Compound & Symmetry & Method & Remark & Result \\
\hline
IrTa$_{8}$ & No. 148 & r²SCAN & - & unit-cell volume (hexagonal axes, Z = 3) 470.9 Å³; volume per atom 17.44 Å³ \\
Mn2CoPt2Ni & P4mm & HSE06 & not the ground state; doubtful: the cell isn't fully relaxed & cell volume (Z = 1) 85.09 Å³ \\
CdMgS$_{2}$ & No. 8 & PBEsol & - & unit cell volume 756.5 Å³; number of formula units Z 8 \\
VTi$_{2}$CN$_{2}$ & No. 44 & PBEsol & - & unit-cell volume 110.1 Å³; number of atoms in the cell 12 \\
RaSnF6 & R-3 & r2SCAN+SOC & - & unit cell volume (hexagonal axes) 370.4 Å³; number of atoms in the cell 24 \\
RhFe$_{3}$NbHf & No. 160 & r²SCAN & - & unit cell volume (hexagonal axes) 262.3 Å³; number of atoms in the cell 18 \\
AgLi$_{2}$AsS$_{4}$ & No. 121 & optPBE-vdW & - & unit-cell volume 342.3 Å³; number of formula units Z 2 \\
NbS & I41md & r²SCAN & - & volume of the conventional unit cell (8 atoms) 124.7 Å³ \\
Ga$_{4}$N$_{3}$ & No. 12 & HSE06 & - & cell volume V 336.8 Å³; number of atoms in the cell 28; volume per atom 12.03 Å³ \\
Zn$_{2}$MgHgSeTe$_{3}$ & No. 6 & HSE06 & - & volume of the conventional unit cell 240.4 Å³; number of formula units Z 1; volume per atom 30.05 Å³ \\
Ni3Pd5Ag & Cmmm & r²SCAN & - & cell volume (36 atoms) 497.2 Å³ \\
Sr3Au2Mg2P4 & P-3m1 & r²SCAN & - & cell volume (11 atoms) 255.4 Å³; volume per atom 23.22 Å³ \\
strontium orthoborate & No. 167 & r²SCAN & - & unit cell volume (hexagonal axes) 889.7 Å³; number of atoms in the cell 66 \\
SnZrSSe$_{3}$ & No. 8 & r2SCAN+D3(BJ) & - & unit cell volume (Z = 2) 306.0 Å³ \\
Zr$_{11}$N$_{12}$ & No. 166 & r²SCAN & - & unit cell volume (hexagonal axes) 854.9 Å³; number of atoms in the cell 69 \\
ZnSrPF & No. 129 & PET-MAD-S 1.6+D3(BJ) (machine-learned potential) & - & unit cell volume 142.3 Å³; number of formula units Z 2 \\